- Zr$_2$In$_3$ (P4/m): r²SCAN total magnetic moment 0.00 μB per formula unit
- L12 FePd$_3$: LDA (VWN) magnetic moment per formula unit 4.30 μB
- tin dichloride difluoride (I4/mmm): rev-vdW-DF2 net magnetic moment per f.u. 0.00 μ_B
- CaV$_3$O$_8$ (P2$_1$/m): HSE magnetic moment 1.00 μB/formula unit
- BaCu2O2 (I41/amd): r2SCAN+U+rVV10 net moment 0.00 μB/formula unit
- ThIr3Si2 (P6/mmm): r²SCAN total magnetic moment 0.00 μB per formula unit
- Hf$_3$FeCo$_8$ (R$\bar{3}$m): r²SCAN total magnetic moment 11.97 μB/formula unit
- MnAuNiAl (Pmmm): rMS-RPBEl (remark: not the ground state) total magnetic moment 4.04 μB/formula unit